r2SCAN+U+rVV10 predicts that Rb2Cu2Cl5 [Ima2] has a calculated band gap of 0.00 eV. r2SCAN meta-GGA gives H8Si9C4O15F6 [P1, No. 1] a density of 1.97 g/cm³, an energy above competing phases of 23 meV/atom and a cohesive energy of 5.58 eV/atom. r2SCAN with HSE06 band edges predicts that a substitutional As impurity at the P site in triclinic RuP4 (site 2i at 0.18 0.16 0.78, in the growth that favours it most) has a formation energy with Fermi level in mid gap of 0.29 eV. r2SCAN meta-GGA gives WNi14Al [P4/mmm, No. 123] an energy above hull of 31 meV/atom, a cohesive energy of 4.89 eV/atom, a density of 9.82 g/cm³ and a formation energy with spin-orbit coupling of -0.095 eV/atom. r2SCAN and HSE06 predicts that SrAgF4 [C2/m, No. 12] has a highest polar longitudinal frequency of 484 cm-1. MACE-MPA-0 (machine-learned potential) predicts that Co3Mo2Al [P4/mmm, No. 123] (remark: without LO-TO splitting) has a highest zone-center phonon frequency of 340 cm⁻¹. r2SCAN meta-GGA predicts that La3Mg4In4 [Immm, No. 71] has a nearest neighbours (Mg–In) of 2.89 Å and a nearest neighbours (La–In) of 3.40 Å. r2SCAN meta-GGA predicts that GdZnSn2 [P4/nmm, No. 129] has an electrons per atom (filled shells, Gd 5d) of 2.5, a band centre from the Fermi level (filled shells, Gd 5d) of -2.33 eV, an electrons per atom (filled shells, Gd 4f) of 7.0, a band centre from the Fermi level (filled shells, Gd 4f) of -5.45 eV, an electrons per atom (filled shells, Zn 3d) of 10 and a band centre from the Fermi level (filled shells, Zn 3d) of -7.72 eV. r2SCAN meta-GGA gives PdAuZn [I4mm] (+2.25% biaxial strain in the (001) plane, other dimensions held) a lowest optical phonon at the zone centre (negative if imaginary) of 79.14 cm⁻¹. r2SCAN meta-GGA gives Sc4Ru7Si6 [Im-3m, No. 229] an elastic constant (C11) of 296 GPa, an elastic constant (C12) of 127 GPa and an elastic constant (C44) of 94.1 GPa. r2SCAN+rVV10 predicts that CoSi2(111) [Fm-3m] grown on Co2Si(001) [Pnma] has a work of separation of 3.59 J/m², a shortest distance across of 2.16 Å and a contact potential of 0.447 eV. r2SCAN meta-GGA predicts that CuAl2-type Mo2B has a shear modulus of 157 GPa and a Young's modulus of 402 GPa. r2SCAN+rVV10 predicts that Sr2CaWO6 [I4/m, No. 87] has a density of 6.01 g/cm³, an energy above competing phases of 16 meV/atom and a cohesive energy of 6.26 eV/atom. r2SCAN meta-GGA predicts that Ba2Ca3Al5Si5 [P-6m2, No. 187] has a plasma frequency of 3.32 eV, a rms Fermi velocity of 5.18 ×10⁵ m/s, a resistivity times mean free path of 24.6 ×10⁻¹⁶ Ω m², a lowest plasma frequency of 1.82 eV, a highest plasma frequency of 3.85 eV and a resistivity times mean free path along best axis of 18.7 ×10⁻¹⁶ Ω m². r2SCAN+U+rVV10 shifted to the HSE06 gap gives Cs2CrCl4 [Cmce, No. 64] an onset of direct absorption at 1 per μm of 3.22 eV, a calculated onset above band gap of 0.08 eV, an onset of direct absorption at 10 per μm of 3.22 eV, a direct absorption at 589 nm of 0.00 per μm and an efficiency of an ideal solar cell 0.5 μm thick by direct absorption of 2.6 %. r2SCAN meta-GGA gives K2AcReO6 [Fm-3m, No. 225] a mean Bader basin volume (K) of 19.4 Å³, a mean Bader basin volume (Ac) of 21.6 Å³, a mean Bader basin volume (Re) of 8.5 Å³ and a mean Bader basin volume (O) of 15.7 Å³.